1. Zr2Co2Al (Immm, No. 71), (100) facet, 6.0 Å film: PBEsol+DMFT Sommerfeld coefficient γ 13.945 mJ/(mol K²)
2. Er2SiO4S (Cmce, No. 64): r2SCAN entropy of lattice vibrations at 50 K 12.0 J/(mol K), entropy of lattice vibrations at 100 K 44.8 J/(mol K), entropy of lattice vibrations at 200 K 112.0 J/(mol K), entropy of lattice vibrations at 298 K 166.4 J/(mol K), entropy of lattice vibrations at 600 K 283.2 J/(mol K), entropy of lattice vibrations at 1000 K 379.2 J/(mol K)
3. TiMnCoGa (F-43m, No. 216), -2.4% biaxial strain in the (001) plane, other dimensions held: PBEsol+DMFT Sommerfeld coefficient γ 40.64 mJ/(mol K²)
4. La2Rh4GaGe3 (P-4m2): r2SCAN ΔE_hull 16 meV atom⁻¹, atomisation energy per atom 5.35 eV/atom, N(EF) 0.67 per eV per atom, band value of the electronic specific heat coefficient 15.8 mJ/(mol K²), density 8.72 g/cm^3
5. Y3InS6 (Pnnm, No. 58): r2SCAN CV at 50 K 54 J/(mol K), CV at 100 K 138 J/(mol K), CV at 200 K 209 J/(mol K), CV at 298 K 229 J/(mol K), CV at 600 K 244 J/(mol K), CV at 1000 K 248 J/(mol K)
6. MgPt4Ga2Al (R-3m): r2SCAN ΔE_hull 83 meV atom⁻¹, atomisation energy per atom 5.00 eV/atom, N(EF) 0.22 per eV per atom, band value of the electronic specific heat coefficient 4.08 mJ/(mol K²), density 13.36 g/cm^3, formation energy with SOC -0.748 eV/atom
7. Ba2SrLaO4 (P2/m): r2SCAN ΔE_hull 41 meV atom⁻¹, atomisation energy per atom 5.54 eV/atom, N(EF) 0.23 per eV per atom, band value of the electronic specific heat coefficient 4.40 mJ/(mol K²), density 6.19 g/cm^3
8. Gd5Ru2O12 (C2/m, No. 12): r2SCAN volume V at T = 300 K 13.72 Å3/atom, density at 300 K 7.52 g/cm^3, static bulk modulus 161 GPa, incompressibility at 0 K 158 GPa, incompressibility at 300 K 156 GPa, Cp(300 K) 380 J/(mol K)
9. PtAuInTe3 (Cmcm): r2SCAN+rVV10 ΔE_hull 76 meV atom⁻¹, atomisation energy per atom 3.64 eV/atom, N(EF) 0.33 per eV per atom, band value of the electronic specific heat coefficient 4.68 mJ/(mol K²), density 9.87 g/cm^3, formation energy with SOC -0.270 eV/atom
10. ThCu4Al8 (I4/mmm, No. 139): r2SCAN ΔE_hull 14 meV atom⁻¹, atomisation energy per atom 4.17 eV/atom, N(EF) 0.36 per eV per atom, band value of the electronic specific heat coefficient 10.9 mJ/(mol K²), density 5.81 g/cm^3, formation energy with SOC -0.304 eV/atom
11. Hf5Ga6 (Cmmm, No. 65): r2SCAN ΔE_hull 41 meV atom⁻¹, atomisation energy per atom 4.98 eV/atom, N(EF) 0.45 per eV per atom, band value of the electronic specific heat coefficient 11.6 mJ/(mol K²), density 10.88 g/cm^3, formation energy with SOC -0.543 eV/atom
12. YCo12B6 (R-3m, No. 166): r2SCAN Cp(300 K) 399 J/(mol K), specific heat c at T = 300 K 0.464 J g⁻¹ K⁻¹, electronic specific heat Cel 10 J/(mol K)
13. Co4CuSe8 (F-43m, No. 216), +2.4% uniaxial strain along [001]: PBEsol+DMFT Sommerfeld coefficient γ 22.74 mJ/(mol K²)
14. Nd2CuO4 (I4/mmm): PBEsol+DMFT Sommerfeld coefficient γ 3.031 mJ/(mol K²)
15. Y2Pd2Cu3 (C2/m, No. 12): r2SCAN ΔE_hull 52 meV atom⁻¹, atomisation energy per atom 4.52 eV/atom, N(EF) 0.49 per eV per atom, band value of the electronic specific heat coefficient 8.12 mJ/(mol K²), density 7.88 g/cm^3
16. Al3P2As (Pmn21): r2SCAN lowest zone-center optical phonon frequency (negative if imaginary) 85.16 1/cm, mean linear expansion coefficient α at 300 K 3.459 ppm/°C, macroscopic Grüneisen parameter at 300 K 0.545, Cp(300 K) 125.94 J/(mol K), S at 298.15 K 135.42 J/(mol K)
17. Ba2ScIrO6 (Fm-3m, No. 225): r2SCAN entropy of lattice vibrations at 50 K 16 J/(mol K), entropy of lattice vibrations at 100 K 60 J/(mol K), entropy of lattice vibrations at 200 K 152 J/(mol K), entropy of lattice vibrations at 298 K 227 J/(mol K), entropy of lattice vibrations at 600 K 383 J/(mol K), entropy of lattice vibrations at 1000 K 507 J/(mol K)
18. Pt3Ni5 (P4/mmm, No. 123): PBEsol+DMFT Sommerfeld coefficient γ 71.408 mJ/(mol K²)
19. AgMn3I8 (C2/m, No. 12): r2SCAN+U+rVV10 ΔE_hull 19 meV atom⁻¹, N(EF) 0.36 per eV per atom, band value of the electronic specific heat coefficient 10.3 mJ/(mol K²), density 5.31 g/cm^3, formation energy with SOC -0.651 eV/atom
20. Zr3Co8Ni (R3m, No. 160): r2SCAN ΔE_hull 67 meV atom⁻¹, atomisation energy per atom 5.13 eV/atom, N(EF) 0.90 per eV per atom, band value of the electronic specific heat coefficient 25.6 mJ/(mol K²), density 8.37 g/cm^3
21. MgIrPt2 (Cmmm, No. 65): r2SCAN ΔE_hull 71 meV atom⁻¹, atomisation energy per atom 5.52 eV/atom, N(EF) 0.67 per eV per atom, band value of the electronic specific heat coefficient 6.28 mJ/(mol K²), density 16.9 g/cm^3, formation energy with SOC -0.457 eV/atom
22. PrNiC2 (Amm2, No. 38), element: Ni: r2SCAN, harmonic, at constant volume harmonic heat capacity CV at 298 K (r2SCAN) 76.8 J/(mol K)
23. Sc3Pt3Zn (Cmcm): r2SCAN ΔE_hull 77 meV atom⁻¹, atomisation energy per atom 5.48 eV/atom, N(EF) 0.64 per eV per atom, band value of the electronic specific heat coefficient 10.50 mJ/(mol K²), density 10.12 g/cm^3, formation energy with SOC -1.100 eV/atom
24. Ni3Ga (I4/mmm): PBEsol+DMFT Sommerfeld coefficient γ 15.272 mJ/(mol K²); vs experimental value: Ni3Ga (Cu3Au type, Pm-3m): Sommerfeld coefficient = 24 mJ/(mol K²)